Simulation summary

Formula & Space group & Method & Result \\
\hline
PbW$_6$Ge$_2$P$_3$ & Cmm2, no. 35 & r2SCAN & conventional cell volume 379.6 Å³; number of formula units Z 2; volume per atom 15.82 Å³ \\
hafnium germanate & I4$_1$/a, no. 88 & r2SCAN, at 300 K with vibrations & volume of the conventional unit cell 250.1 Å³; number of atoms in the cell 24 \\
Hg$_4$MgTe$_5$ & I-4m2, no. 119 & HISS & cell volume 687.5 Å³; number of atoms in the cell 20 \\
ZrHg$_2$F$_8$ & I-42m, no. 121 & r2SCAN & unit-cell volume 312.4 Å³; number of formula units Z 2; volume per atom 14.20 Å³ \\
W$_2$NiO$_7$ & Pnna, no. 52 & r2SCAN+U+rVV10 & cell volume 449.6 Å³; number of atoms in the cell 40 \\
tetragonal strontium hafnate & I4/mcm, no. 140 & SevenNet-0 (machine-learned potential) & conventional cell volume 278.5 Å³; number of atoms in the cell 20; volume per atom 13.93 Å³ \\
Ba$_2$Ca$_2$SbBiS & I4mm, no. 107 & PBEsol & volume of the conventional unit cell (Z = 2) 485.3 Å³ \\
diyttrium carbide electride & - & HSE12s & volume of the unit cell (hexagonal axes, Z = 3) 207.9 Å³ \\
NiK$_2$As$_2$ & Cmcm, no. 63 & LDA & cell volume V (20 atoms) 486.3 Å³ \\
NaNb3Cl8 & R-3m & r2SCAN & unit cell volume (hexagonal axes) 1696 Å³; number of atoms in the cell 72 \\
Al$_2$Sc$_3$YN$_6$ & C2, no. 5 & PBE & unit cell volume (24 atoms) 267.9 Å³; volume per atom 11.16 Å³ \\
CdSiPAs & I212121 & PBEsol & unit-cell volume 355.5 Å³; number of formula units Z 4; volume per atom 22.22 Å³ \\
MgKAsO$_4$ & R-3, no. 148 & r2SCAN & volume of the conventional unit cell (hexagonal axes) 626.6 Å³; number of atoms in the cell 42; volume per atom 14.92 Å³ \\
GaCuLu & P6$_3$/mmc, no. 194 & r2SCAN+SOC & unit cell volume 107.0 Å³; number of formula units Z 2 \\
Ga$_{17}$Zn$_{11}$Cu & Cm, no. 8 & r2SCAN & unit-cell volume 968.6 Å³; number of formula units Z 2 \\
Bi$_4$Se$_4$I$_3$Cl & Cm, no. 8 & PET-OMat-S+D3(BJ) (machine-learned potential) & cell volume V 790.7 Å³; number of formula units Z 2 \\
β′-ZnCu & - & PBEsol & cell volume 24.64 Å³; number of atoms in the cell 2 \\
Sn$_2$AsSe & R-3m, no. 166 & r2SCAN+rVV10 & conventional cell volume (hexagonal axes) 298.1 Å³; number of formula units Z 3; volume per atom 24.84 Å³ \\
SnAlV$_6$ & Pm-3, no. 200 & MACE-MPA-0 (machine-learned potential) & unit cell volume (8 atoms) 116.8 Å³ \\
Ag$_3$Ba$_4$Ge$_{20}$ & Pm-3n, no. 223 & HSE06 & conventional cell volume 1294 Å³; number of formula units Z 2 \\
K2PtAs2 & Cmcm & r2SCAN+rVV10 & unit cell volume 545.8 Å³; number of atoms in the cell 20 \\
Nb$_4$Pb$_3$O$_{13}$ & R3m, no. 160 & r2SCAN & cell volume V (hexagonal axes, Z = 3) 898.2 Å³; volume per atom 14.97 Å³ \\
Cu2PdTe2Se & C2/m & r2SCAN & unit cell volume 553.0 Å³; number of atoms in the cell 24; volume per atom 23.04 Å³ \\
SnHgCu$_2$Se$_2$Te$_2$ & Fmm2, no. 42 & r2SCAN & unit cell volume (32 atoms) 878.3 Å³ \\